{"compound": "orthorhombic ZnBe2O3", "space_group": "Cmc21", "method": "DD-RSH-CAM with spin-orbit coupling", "theoretical Eg^dir − Eg (DD-RSH-CAM) [eV]": 0.00}
{"compound": "orthorhombic niobium oxide trifluoride", "space_group": "P212121", "method": "r2SCAN", "largest linear electro-optic coefficient [pm/V]": 2.57, "maximum n³r [pm/V]": 14.2, "maximum electro-optic figure of merit n³r/ε (ε along the field) [pm/V]": 1.15}
{"compound": "(100)-oriented orthorhombic HfPtZn surface", "space_group": "Cmcm", "system": "4.3 Å thick", "method": "r2SCAN", "mean nearest-neighbour distance [Å]": 2.599, "slab thickness d between the centres of the outermost atoms [Å]": 2.370, "minimum nearest-neighbour distance [Å]": 2.590}
{"compound": "orthorhombic Bi3InS6", "space_group": "Cmc21", "method": "r²SCAN shifted to the HSE06 gap + spin-orbit coupling", "theoretical blueshift of the absorption onset from the bandgap [eV]": 0.06, "direct absorption onset at α = 10 μm⁻¹ [eV]": 1.90, "absorption coefficient at 589 nm from direct transitions [per μm]": 20, "photovoltaic efficiency limit of a 0.5 μm film from direct optical transitions [%]": 28.8}
{"compound": "triclinic C7H7ClO4", "space_group": "P-1", "method": "HSE06+D3(BJ)", "theoretical energy band gap [eV]": 3.79}
{"compound": "tetragonal HfPdAl2", "space_group": "P4/mmm", "method": "SevenNet-0 (machine-learned potential)", "E_f [eV/atom]": -0.60}
{"compound": "tetragonal Cu2MgSnTe4", "space_group": "I-4", "system": "hole transport", "method": "r²SCAN + spin-orbit coupling", "remark": "The undoped crystal's own electrons and holes change the coefficient by 10 μV/K or more up to 10¹⁹ per cm³ at 300 K, up to 10²⁰ at 600 K and up to 10²⁰ at 900 K, and the second set's often at heavier doping and lower temperature too. Those values, of which some even have their sign reversed, hang on the gap, and on giving electrons and holes the same relaxation time. r2SCAN usually makes a gap too narrow. HSE06 gives these bands a gap of 0.54 eV", "thermopower at 600 K for a doping level of 1e+18 cm⁻³ [μV K⁻¹]": -53, "thermopower at 600 K for a doping level of 1e+19 cm⁻³ [μV K⁻¹]": 16, "thermopower at 600 K for a doping level of 1e+20 cm⁻³ [μV K⁻¹]": 164, "thermopower at 600 K for a doping level of 1e+21 cm⁻³ [μV K⁻¹]": 73}
{"compound": "tetragonal VNi12Cu3", "space_group": "P4/mmm", "method": "r2SCAN", "dNN(Ni–Ni) [Å]": 2.46, "first-neighbor distance r(V–Ni) [Å]": 2.46, "first-neighbor distance r(Ni–Cu) [Å]": 2.47}
{"compound": "M-neodymium orthotantalate", "method": "r2SCAN", "one-dimensional r.m.s. amplitude of vibration of neodymium atoms at 298 K [Å]": 0.064, "one-dimensional r.m.s. amplitude of vibration of tantalum atoms at 298 K [Å]": 0.060, "one-dimensional r.m.s. amplitude of vibration of oxygen atoms at 298 K [Å]": 0.081}
{"compound": "trigonal TiP2O6F2", "space_group": "P-3m1", "method": "r²SCAN+rVV10", "remark": "has imaginary modes; without LO-TO splitting", "maximum zone-center phonon frequency (no LO-TO splitting) [1/cm]": 1171}
{"compound": "orthorhombic Cu2CdSiTe4", "space_group": "Aem2", "method": "r2SCAN", "median optical transition energy [eV]": 3.425, "energy relative to the ordered I-42m structure [meV atom⁻¹]": 23.69}
{"compound": "monoclinic copper germanium sulphide", "system": "Al substituting for Ge, growth conditions most conducive to defect formation", "method": "r²SCAN with HSE06 band edges", "formation energy at the VBM for charge state 0 [eV]": 0.80, "formation energy at the VBM for charge state -1 [eV]": 0.85}
{"compound": "orthorhombic RuCuAl2", "space_group": "Cmmm", "method": "vdW-DF2", "remark": "doubtful: it includes the strain energy of another functional's geometry", "E_f [eV/atom]": -0.45}
{"compound": "tetragonal AgSnSeF", "space_group": "P4/nmm", "system": "electron transport", "method": "r²SCAN + spin-orbit coupling", "remark": "The undoped crystal's own electrons and holes change the coefficient by 10 μV/K or more up to 10¹⁸ per cm³ at 900 K, and the second set's often at heavier doping and lower temperature too. Those values hang on the gap, and on giving electrons and holes the same relaxation time. r2SCAN usually makes a gap too narrow. HSE06 gives these bands a gap of 1.60 eV", "maximum PF/τ at 300 K [×10¹⁰ W/(m K² s)]": 35, "maximum PF/τ at 600 K [×10¹⁰ W/(m K² s)]": 82, "maximum PF/τ at 900 K [×10¹⁰ W/(m K² s)]": 120}
{"compound": "Sc4AuCBi", "space_group": "Cmcm", "method": "r2SCAN", "ħω_p [eV]": 1.61, "RMS Fermi velocity [×10⁵ m/s]": 2.04, "λ × ρ0 [×10⁻¹⁶ Ω m²]": 43.6, "minimum plasma frequency [eV]": 1.53, "highest plasma frequency ωp in any direction [eV]": 1.74, "resistivity scaling figure of merit ρλ for the best axis [×10⁻¹⁶ Ω m²]": 41.0}
{"compound": "cubic ordered Cd0.25Zn0.75Te", "space_group": "P-43m", "method": "r²SCAN+rVV10", "mean linear CTE at 300 K [×10⁻⁶ K⁻¹]": 7.8, "linear thermal expansivity α averaged over the range 300–1000 K [×10⁻⁶ K⁻¹]": 8.1, "full-QHA average linear expansion coefficient α at 300 K [×10⁻⁶ K⁻¹]": 8.1, "mean Gruneisen coefficient γ(300 K)": 0.85, "isochoric temperature derivative of pressure at 300 K [MPa/K]": 1.1, "relative volume increase due to zero-point motion [% of volume]": 0.33}